Calculated properties

* Ca1 Cd1 Pd1 (Pnma): r²SCAN modulus of rigidity 21.9 GPa, Young's modulus 58.9 GPa, ν 0.35, ρ_calc 6.42 g/cm³, bulk modulus B 63.7 GPa, universal anisotropy index (5G_V/G_R + K_V/K_R − 6) 0.61
* Au1 Ba4 Zn1 (P4/mmm): r²SCAN+rVV10 volume scaling exponent of the magnetic moment 2.84, bulk modulus B 17.6 GPa
* Al8 Ba3 Sr1 (R3m): r²SCAN hyperbolic spectral bandwidth Δ(ħω) 0.00 eV, absorptive part ε_2 of the interband dielectric function averaged from 800 to 2500 nm 38
* Cr2 O8 Sr3 Y1 (P1): r²SCAN+U and HSE06 (remark: signs depend on the cell's orientation) piezoelectric charge coefficient d21 0.9 pC/N, piezoelectric charge coefficient d22 -3.0 pC/N, piezoelectric charge coefficient d23 0.4 pC/N, piezoelectric charge coefficient d24 1.9 pC/N, piezoelectric charge coefficient d25 -0.7 pC/N, piezoelectric charge coefficient d26 -1.0 pC/N
* Br16 Cd3 Zn5 (C2): r²SCAN+rVV10 ρ_calc 4.46 g/cm³, energy relative to competing phases 38 meV atom⁻¹, cohesive energy per atom 2.49 eV per atom
* Ni2 O6 Sb1 Y1 (R3): r²SCAN+U rms thermal displacement of Y atoms parallel to c at 298 K 0.068 Å, rms vibrational amplitude of yttrium in a direction perpendicular to c at 298 K 0.067 Å, rms thermal displacement of Ni atoms parallel to c at 298 K 0.070 Å, rms vibrational amplitude of nickel in a direction perpendicular to c at 298 K 0.066 Å, rms thermal displacement of Sb atoms parallel to c at 298 K 0.055 Å, rms vibrational amplitude of antimony in a direction perpendicular to c at 298 K 0.053 Å
* Ca2 O7 Ru2 (Ima2), (010) surface plane, outermost layer a half layer of O, subsurface a half layer of Ca2Ru2, a half layer of O and O, from the bulk band edges: HSE06 conduction band minimum below the vacuum level 4.71 eV
* Hf1 Sn1 Tc1 (I4/mmm): r²SCAN nearest-neighbour bond length d(Hf–Tc) 2.75 Å, nearest-neighbour bond length d(Tc–Sn) 2.80 Å
* Ca1 Sc1 Zn4 (Pmmm): PBEsol bulk modulus K 64 GPa
* Ca2 Pd2 Sc1 (P4/mbm): r²SCAN 400–700 nm absorption cross section per volume of a sphere in water in the small-particle limit 24 μm²/μm³, 700–1350 nm absorption cross section per volume of a sphere in water in the small-particle limit 6.5 μm²/μm³
* At1 O2 Pb1 Sb1 (Cmcm): r²SCAN volume per atom 23.0 Å3/atom
* C1 Si1 V2 (Pmn21): MACE-MPA-0 (machine-learned potential) formation enthalpy -0.35 eV per atom